SrO2 (C2/c)
functional: PET-OMAD-S (machine-learned potential)
average linear thermal expansion coefficient at room temperature: 16.71 ppm/°C
thermodynamic Grüneisen parameter γth at room temperature: 1.556
Cp (300 K): 64.29 J/(mol K)
entropy at 298.15 K: 76.14 J/(mol K)
observed: SrO2 (I4/mmm): heat capacity 69 J/(mol K) (298 K), standard entropy 13 cal/(mol K) (single crystal, 298 K)